DFT results

| compound | symmetry | method | result |
|---|---|---|---|
| Pt2Zn3Ge2 | P63/mmc | r²SCAN | unit cell volume (14 atoms) 231.4 Å³ |
| LaRh3Al2 | P6/mmm | r²SCAN | unit cell volume 104.5 Å³; number of formula units Z 1; volume per atom 17.42 Å³ |